Calculations on In2PtBa [Cmcm, orthorhombic] with PBEsol with the coupling to phonons yield a linear specific heat coefficient of 5.10 mJ/(mol K²).
With PBEsol with the coupling to phonons, we obtain for Sc3Li3Ge2As [P-62m, hexagonal] a linear specific heat coefficient of 31.89 mJ/(mol K²).
With PBEsol with the coupling to phonons, we obtain for NaCaAg2Te4 [I4mm] a linear specific heat coefficient of 4.19 mJ/(mol K²).
Calculations on Cd3Nb [Pm-3m, cubic] with PBEsol with the coupling to phonons yield a linear specific heat coefficient of 4.35 mJ/(mol K²).